Calculated properties

ordered Sn<sub>0.3</sub>Si<sub>0.7</sub> (space group #119)
functional: PET-OMAD-S (machine-learned potential)
unit-cell volume (20 atoms): 475.6 Å³

ordered Sn<sub>0.5</sub>Si<sub>0.5</sub>O<sub>2</sub> (space group #88)
functional: rigid-ion Morse (force field)
conventional cell volume: 243.5 Å³
number of atoms in the cell: 24
volume per atom: 10.15 Å³

Ti<sub>2</sub>NbSiC<sub>4</sub> (space group #156)
functional: r2SCAN
conventional cell volume (8 atoms): 101.2 Å³
volume per atom: 12.65 Å³

PbBrI (space group #166)
functional: SevenNet-0+D3(BJ) (machine-learned potential)
unit cell volume (hexagonal axes, Z = 6): 691.8 Å³

Rh<sub>3</sub>Ru<sub>3</sub>MoTa (space group #187)
functional: PET-OMAD-S (machine-learned potential)
cell volume: 111.7 Å³
number of atoms in the cell: 8
volume per atom: 13.96 Å³

Cr2OSeBr2 (space group Pmm2)
functional: rev-vdW-DF2
unit cell volume (Z = 1): 123.6 Å³
volume per atom: 20.60 Å³

Ho<sub>2</sub>SrO<sub>4</sub> (space group #62)
functional: HSE06
unit cell volume: 402.9 Å³
number of atoms in the cell: 28

Zn<sub>5</sub>Rb (space group #191)
functional: r2SCAN
unit cell volume: 120.3 Å³
number of atoms in the cell: 6
volume per atom: 20.05 Å³